compound	space group	method	remark	result
orthorhombic Ba₂AlZrS₅	Cmc2₁	r2SCAN+rVV10	-	magnetic moment 0.40 μB/formula unit
CrVO3	R3c	r2SCAN+U	-	total spin moment 0.00 μB per formula unit
cubic CdS	F4̄3m	HSE06	-	total spin moment 0.00 μB per formula unit
Ni3V2O8	Cmce	r2SCAN+U	the magnetic order is undecided	net moment 2.00 μB/formula unit
triclinic Bi₄MgO₈	P1̄	r²SCAN	-	magnetic moment 0.00 μB per formula unit
cubic ScMn₂SbO₆	Fm3̄m	r²SCAN	not the ground state	magnetic moment 10.0 μB per formula unit
orthorhombic Fe₂Ir	Cmcm	r²SCAN	-	net moment per formula unit 7.0 μB
cubic Cs₃CrO₃	P2₁3	r²SCAN	another spin order may be lower	total spin moment per formula unit 3.00 μB
cubic TiMnCoGa	F4̄3m	optB88-vdW	-	total magnetic moment 0.93 μB/formula unit
LaBiMn2O6	Imm2	GGA-PBE	-	net moment 8.0 μB/formula unit
tetragonal V₂CrRh	P4/mmm	r²SCAN	-	net magnetic moment per f.u. 1.03 μB
trigonal Sr₅V₃O₁₃	P3̄	r²SCAN	-	net magnetic moment 0.00 μB per formula unit